{"compound": "alpha-LiBi", "method": "PET-OMAD-S (machine-learned potential)", "unit cell volume (2 atoms) [Å³]": 46.18, "volume per atom [Å³]": 23.09}
{"compound": "La2Co7", "space_group": "R-3m", "method": "r2SCAN", "volume of the conventional unit cell (hexagonal axes) [Å³]": 833.8, "number of atoms in the cell": 54}
{"compound": "Ga3S3Br2Cl", "space_group": "P21", "method": "PBE", "volume of the conventional unit cell (Z = 2) [Å³]": 652.5}
{"compound": "MgAlSi4", "space_group": "P2/m", "method": "PBE", "volume of the unit cell (6 atoms) [Å³]": 112.7}
{"compound": "MnTcSb2O6", "space_group": "R3", "method": "r2SCAN", "cell volume (hexagonal axes) [Å³]": 490.2, "number of atoms in the cell": 30, "volume per atom [Å³]": 16.34}
{"compound": "Au8InGa2", "space_group": "C2/m", "method": "r2SCAN", "unit cell volume (Z = 2) [Å³]": 398.9}
{"compound": "Rb2TeCl4", "space_group": "I4/mmm", "method": "r²SCAN+rVV10", "volume of the conventional unit cell [Å³]": 460.5, "number of atoms in the cell": 14}
{"compound": "CoPtCu5", "space_group": "R3m", "method": "PBEsol", "unit cell volume (hexagonal axes, 21 atoms) [Å³]": 250.9}
{"compound": "CuGaSe2", "space_group": "P-4m2", "method": "LDA", "volume of the unit cell [Å³]": 83.81, "number of atoms in the cell": 4, "volume per atom [Å³]": 20.95}
{"compound": "Ti2SiN", "space_group": "R-3m", "method": "r2SCAN", "unit cell volume (hexagonal axes) [Å³]": 150.1, "number of formula units Z": 3, "volume per atom [Å³]": 12.51}
{"compound": "TiSi3O8", "space_group": "Immm", "method": "PBEsol", "volume of the conventional unit cell [Å³]": 204.1, "number of formula units Z": 2}
{"compound": "AlGaPbBr6", "space_group": "R3", "method": "optPBE-vdW", "unit cell volume (hexagonal axes) [Å³]": 948.3, "number of formula units Z": 3}
{"compound": "Sc3ZnN", "space_group": "Pm-3m", "method": "PET-OMAD-S (machine-learned potential)", "cell volume V [Å³]": 82.25, "number of atoms in the cell": 5, "volume per atom [Å³]": 16.45}
{"compound": "C15 HfW2", "space_group": "Fd-3m", "method": "r2SCAN", "unit cell volume [Å³]": 434.9, "number of atoms in the cell": 24}
{"compound": "PtS", "space_group": "P42/mmc", "method": "HSE06", "conventional cell volume (4 atoms) [Å³]": 74.52, "volume per atom [Å³]": 18.63}
{"compound": "NdRhGe", "space_group": "Pnma", "method": "r2SCAN", "unit-cell volume (Z = 4) [Å³]": 238.8, "volume per atom [Å³]": 19.90}
{"compound": "Li2TaNbO6", "space_group": "Fm-3m", "method": "PBEsol", "cell volume V (40 atoms) [Å³]": 484.8}
{"compound": "VTiTaC3", "space_group": "Imm2", "method": "rev-vdW-DF2", "conventional cell volume [Å³]": 120.4, "number of formula units Z": 2}
{"compound": "AgCdAl8", "space_group": "R3m", "method": "r2SCAN", "unit cell volume (hexagonal axes, 30 atoms) [Å³]": 499.5, "volume per atom [Å³]": 16.65}
{"compound": "wurtzite ZnS", "space_group": "P63mc", "method": "PBEsol+D3", "volume of the conventional unit cell (Z = 2) [Å³]": 74.80, "volume per atom [Å³]": 18.70}
{"compound": "BiNbO4", "space_group": "P32", "method": "r2SCAN", "cell volume [Å³]": 354.8, "number of formula units Z": 3, "volume per atom [Å³]": 19.71}
{"compound": "Na4AlCr3O8", "space_group": "R-3m", "method": "r²SCAN+U", "unit cell volume (hexagonal axes, Z = 3) [Å³]": 479.0}
{"compound": "Pd2Si", "space_group": "P4/nmm", "method": "PBEsol", "unit cell volume (Z = 2) [Å³]": 85.92, "volume per atom [Å³]": 14.32}
{"compound": "Sr8Ca15ScSb16", "space_group": "Cm", "method": "HSEsol", "conventional cell volume (Z = 2) [Å³]": 2811}